Ca2BiSb2 (space group P4/mbm, tetragonal) was studied in r2SCAN+rVV10, where its energy above hull equals 82 meV/atom, its cohesive energy equals 3.30 eV/atom, its states at Fermi level equals 0.53 per eV per atom, its unenhanced Sommerfeld coefficient equals 6.25 mJ/(mol K²), its density equals 5.87 g/cm³ and its formation energy with spin-orbit coupling equals -0.782 eV/atom.
Y2MnNi3As4 (space group P-4m2) was studied in r²SCAN, where its energy above hull equals 113 meV/atom, its cohesive energy equals 4.51 eV/atom, its states at Fermi level equals 0.37 per eV per atom, its unenhanced Sommerfeld coefficient equals 8.6 mJ/(mol K²) and its density equals 7.13 g/cm³.